Simulation summary

[DFT (r2SCAN)] orthorhombic Ca2Ga(CN2)2N (space group Pmmn, #59): theoretical density = 3.05 g/cc, formation energy ΔE_cp relative to the most competing phases = 210 meV/atom, cohesive energy = 5.36 eV atom⁻¹
[hybrid DFT (HSE06)] AgGa5Se8 (space group C2): computed band-gap energy = 1.2 eV
[DFT-PBEsol] monoclinic BeHg5Te6 (space group Cm, #8), Ga_Hg center (site 1 of 3), 1/15 substitution: ΔE_sub = 0.2 eV
[hybrid DFT (HSE06)] Ga7Se10 (space group R32), As on Se's site, site 18f at 0.03 0.47 0.39 (remark: further charges may be stable): ε(+/-) − E_v = 0.61 eV, E_c − ε(+/-) = 1.95 eV
[hybrid DFT (HSE06)] SrNb2O6 (space group C2/m): high-frequency dielectric constant ε_∞ = 3.65, refraction index = 1.91, birefringence = 0.176, reflectivity below the band gap = 0.098, electronic part of the polarisability (α_el) = 14.8 Å³ per formula unit
[GW (G0W0@r2SCAN)] β-Cu2P2O7 (space group C2/m): QP weight at the VBM = 0.68, quasiparticle renormalization factor Z at the CBM = 0.66
[DFT (r2SCAN)] tetragonal NiRhIr2 (space group I-4m2, #119): imaginary part of the dielectric constant due to interband transitions at 0.5 eV = 127, imaginary part of the dielectric constant due to interband transitions at 0.75 eV = 95, imaginary part of the dielectric constant due to interband transitions at 1 eV = 84, imaginary part of the dielectric constant due to interband transitions at 1.25 eV = 75, imaginary part of the dielectric constant due to interband transitions at 1.5 eV = 63, imaginary part of the dielectric constant due to interband transitions at 2 eV = 41
[DFT (r2SCAN)] orthorhombic Au2AgZn (space group Cmmm, #65): D(E) averaged from about 0.2 eV below to about 0.2 eV above E_F = 0.273 states/eV per atom, average Fermi velocity = 10.14 10⁵ m/s, free-carrier plasma energy averaged over all directions = 7.907 eV, ρ × λ (directional average) = 9.835 10⁻¹⁶ Ω m²
[r2SCAN+rVV10] Bi2OS2 (space group P4/nmm), neutral O vacancy, O-rich: energy of formation with atoms fixed at their unrelaxed positions = 4.03 eV, change in total magnetization = 0.0 μB
[hybrid DFT (HSE06)] GaS2 (space group P-1): computed smallest direct band-gap energy E_g,dir = 2.15 eV, computed band-gap energy (incl. SOC) = 2.15 eV, theoretical density = 2.78 g/cc, formation energy ΔE_cp relative to the most competing phases = 102 meV/atom
[r2SCAN+rVV10] C20H36N4O10 (space group P-1): energy above the hull (EAH) = 108 meV/atom, cohesive energy = 4.54 eV atom⁻¹, theoretical density = 1.42 g/cc
[AM05] fluorite CdF2 (space group Fm-3m, #225): zone-center transverse-optic mode frequency ω_TO = 205 cm-1 [observed: zone-centre TO phonon = 202 cm⁻¹ (fluorite, infrared-active F1u mode)]
[hybrid DFT (HSE06)] orthorhombic CuHgSCl (space group Pmma, #51): high-frequency dielectric constant ε_∞ = 5.14, refraction index = 2.27, birefringence = 0.263, reflectivity below the band gap = 0.151, electronic part of the polarisability (α_el) = 12.2 Å³ per formula unit
[HSE12s] Co2VSi2 (space group I4/mmm): computed band-gap energy = 0.0 eV
[DFT (r2SCAN)] orthorhombic Ho2Co2Al (space group Immm, #71): total mag. moment w/o 4f contribution = 0.00 μB per formula unit
[PBEsol with spin–orbit coupling] hexagonal LaPdHg (space group P-62m, #189): superconducting T_c for a Coulomb pseudopotential of 0.10 = 0.82 K, superconducting T_c for a Coulomb pseudopotential of 0.16 = 0.19 K